r2SCAN with HSE06 band edges predicts that Cl_O in Zn2SiO4-II has a (+/0) CTL above the VBM of 4.67 eV and a (+/0) CTL below the CBM of 0.06 eV. PBE0 predicts that P on Si's site next to Ti on Si's site in β-Si3N4 [P63/m] (remark: some electrons of P_Si–Ti_Si(-4) may be the host's own; P_Si–Ti_Si(-4) may not be converged; some electrons of P_Si–Ti_Si(-5) may be the host's own; P_Si–Ti_Si(-5) may not be converged) has a (4-/5-) CTL above the VBM of 6.03 eV. r2SCAN+rVV10 with HSE06 band edges predicts that N on S's site in Rb6InP3S14 [C2/c] (site 8f at 0.13 0.39 0.24) has a (+/0) CTL above the VBM of 0.37 eV, a (+/0) CTL below the CBM of 2.69 eV, a (0/-) CTL above the VBM of 1.53 eV and a (0/-) CTL below the CBM of 1.53 eV. HSE06 gives Pr_Cd in Cu2CdSnTeSe3 [#8] (remark: 4f levels left out) a (+/0) CTL above the VBM of 0.60 eV and a (+/0) CTL below the CBM of 0.00 eV. HSE06 predicts that Sn_In in chalcopyrite-ordered InGaAs2 (remark: further charges may be stable) has a (+/0) CTL above the VBM of 0.86 eV and a (+/0) CTL below the CBM of 0.00 eV. r2SCAN+rVV10 with HSE06 band edges gives V on Ti's site in RbTi2Br9 [P2/c] a (+/0) CTL above the VBM of 0.61 eV, a (+/0) CTL below the CBM of 2.08 eV, a (0/-) CTL above the VBM of 1.75 eV and a (0/-) CTL below the CBM of 0.94 eV. DD-RSH-CAM predicts that O vacancy in K4SnO4 [P-1] (site 2i at 0.03 0.8 0.88) (remark: further charges may be stable) has a (2+/0) CTL above the VBM of 4.05 eV and a (2+/0) CTL below the CBM of 2.34 eV. r2SCAN predicts that the (K_i–Mg_Si) defect complex in α-quartz SiO2 has a (0/-) CTL above the VBM of 1.57 eV.